Calculated properties

formula  symmetry  theory  remark  ratio of bulk to shear moduli (K/G)  longitudinal wave speed cL [km/s]  shear sound velocity [km/s]  Debye velocity [km/s]  Debye characteristic temperature [K]  minimum lattice contribution to the thermal conductivity [W/m-K]
EuPt₂Si₂  P4/nmm  r2SCAN  metallic, and in good metals electrons carry most of the heat  3.41  4.18  1.92  2.16  246  0.65
SrMn4O8  C2/m  r2SCAN+U  -  1.81  6.01  3.39  3.77  467  1.2
HfIr₃Al₂  P4/mmm  r2SCAN  metallic, and in good metals electrons carry most of the heat  1.99  5.15  2.82  3.15  383  1.0
Zn₃Al₂S₆  R3  r2SCAN  -  1.78  5.40  3.06  3.41  369  0.85
YRuRhGa2  I-4m2  r2SCAN  metallic, and in good metals electrons carry most of the heat  3.62  4.66  2.09  2.36  269  0.72
C14 Laves phase LuRe₂  -  r2SCAN  metallic, and in good metals electrons carry most of the heat  3.18  4.37  2.06  2.32  264  0.69
Mg₆Pt₅Au  Cmmm  r2SCAN  metallic, and in good metals electrons carry most of the heat  2.18  4.25  2.27  2.54  301  0.78
Sr₃HfTi₂O₉  P-3m1  r2SCAN  -  1.61  7.46  4.35  4.82  617  1.7
Mg₂CrTaO₆  P2₁/m  r2SCAN+U  -  1.78  7.38  4.18  4.65  638  1.9
Rb₂NaCo(CN)₆  P2₁/c  r2SCAN  -  2.55  3.68  1.87  2.09  238  0.60
Mg2ZnAs2  P3m1  r2SCAN  -  2.09  4.86  2.62  2.93  321  0.76
NASICON-type Na₄Zr₂Ge₃O₁₂  -  r2SCAN  -  1.85  6.44  3.61  4.02  498  1.3
BiRh₂Te₂  P6₃/mmc  r2SCAN+rVV10  metallic, and in good metals electrons carry most of the heat  2.32  3.30  1.73  1.93  202  0.47
CoSn₂O₅  Cmcm  r2SCAN+U  -  2.59  6.39  3.23  3.62  457  1.3
Y5CSe4  I4/m  r2SCAN  metallic, and in good metals electrons carry most of the heat  1.64  5.13  2.97  3.30  347  0.77
MnSnTeO6  P-31c  r2SCAN+U  -  2.19  5.84  3.11  3.48  449  1.3
AgP₃O₉  C222₁  r2SCAN  -  1.98  5.27  2.89  3.22  416  1.2
BaSr₂Mg  I4/mmm  r2SCAN  metallic, and in good metals electrons carry most of the heat  1.50  2.99  1.77  1.96  160  0.27
Sr₃IrSn₃  C2/m  r2SCAN  metallic, and in good metals electrons carry most of the heat  1.93  3.51  1.94  2.17  207  0.42
Y₃GaC₃  Pmma  r2SCAN  metallic, and in good metals electrons carry most of the heat  1.62  5.68  3.31  3.67  418  1.0
Ba₂Ta₂O₇  Imma  r2SCAN  -  1.77  5.99  3.40  3.78  458  1.2
LaZn₁₃  Fm-3c  r2SCAN  metallic, and in good metals electrons carry most of the heat  1.90  4.61  2.56  2.85  340  0.87
MgMnRu₂C  P4/mmm  r2SCAN  metallic, and in good metals electrons carry most of the heat  1.80  6.55  3.70  4.11  521  1.4
Ca₂Pt₃Al  R-3m  r2SCAN  metallic, and in good metals electrons carry most of the heat  2.20  4.40  2.34  2.61  294  0.72
La₄B₃C₄  P2/m  r2SCAN  metallic, and in good metals electrons carry most of the heat  2.33  5.10  2.67  2.98  345  0.87
YAuZn3  Cmcm  r2SCAN  metallic, and in good metals electrons carry most of the heat  5.63  3.67  1.39  1.58  178  0.51
NiGa₂O₄  R3m  r2SCAN+U  -  2.84  6.96  3.41  3.83  525  1.6
V4C3As  P63/mmc  r2SCAN  metallic, and in good metals electrons carry most of the heat  1.59  8.62  5.04  5.59  765  2.2
AgZn₆Al₂  C2/m  r2SCAN  metallic, and in good metals electrons carry most of the heat  2.00  4.26  2.33  2.60  307  0.78
YMg₄Ag₅  P4/mmm  r2SCAN  metallic, and in good metals electrons carry most of the heat  2.33  4.16  2.17  2.43  270  0.66
YIr₃Si₂  P6/mmm  r2SCAN  metallic, and in good metals electrons carry most of the heat  1.77  5.64  3.20  3.56  419  1.0
CsBSe3  P21/c  r2SCAN+rVV10  -  2.06  2.57  1.40  1.56  152  0.32